First-principles data

- monoclinic hafnia (space group #14), W dopant on a Hf site: DFT (r2SCAN) (remark: some electrons of W_Hf(-3) may be the host's own) metastable transition level above valence band (-2/-3) 4.73 eV
- quartz (silica) (space group #154), interstitial Li atom: hybrid DFT (HSE06) metastable transition level above valence band (+1/0) 7.43 eV, metastable transition level below conduction band (+1/0) 0.35 eV
- β-gallium(III) oxide, C dopant on an O site complexed with a S dopant on an O site: hybrid DFT (HSE06) (remark: C_O–S_O(+4) may not be converged; the host may rearrange around C_O–S_O(+4)) metastable transition level above valence band (+5/+4) 0.87 eV, metastable transition level below conduction band (+5/+4) 3.31 eV, metastable transition level above valence band (+4/+3) 1.71 eV, metastable transition level below conduction band (+4/+3) 2.48 eV
- 4H-silicon carbide, Al dopant on a Si site complexed with an interstitial H atom: hybrid DFT (HSE06) metastable transition level above valence band (-1/-2) 1.64 eV, metastable transition level below conduction band (-1/-2) 1.50 eV
- wurtzite ZnO (space group P63mc), N on O's site next to interstitial Li: hybrid DFT (HSE06) metastable transition level above valence band (+3/+2) 0.02 eV, metastable transition level below conduction band (+3/+2) 2.51 eV
- wurtzite GaN (space group P63mc), Al on Ga's site next to C on N's site: hybrid DFT (HSE06) metastable transition level above valence band (+3/+2) 0.81 eV, metastable transition level below conduction band (+3/+2) 2.39 eV, metastable transition level above valence band (+1/0) 0.14 eV, metastable transition level below conduction band (+1/0) 3.06 eV
- HZO (space group #7), O monovacancy complexed with an interstitial H atom, alloy in an ordered configuration: hybrid DFT (HSE06) (remark: the atom fills the vacancy) metastable transition level above valence band (+2/+1) 1.18 eV, metastable transition level below conduction band (+2/+1) 4.41 eV, metastable transition level above valence band (+1/0) 5.00 eV, metastable transition level below conduction band (+1/0) 0.59 eV, metastable transition level above valence band (0/-1) 4.81 eV, metastable transition level below conduction band (0/-1) 0.77 eV
- monoclinic zirconium dioxide, C dopant on an O site complexed with a Hf dopant on a Zr site: DFT (r2SCAN) metastable transition level above valence band (+5/+4) 1.00 eV, metastable transition level above valence band (+3/+2) 2.26 eV, metastable transition level above valence band (+2/+1) 2.12 eV, metastable transition level above valence band (+1/0) 2.44 eV, metastable transition level above valence band (0/-1) 2.09 eV, metastable transition level above valence band (-1/-2) 2.15 eV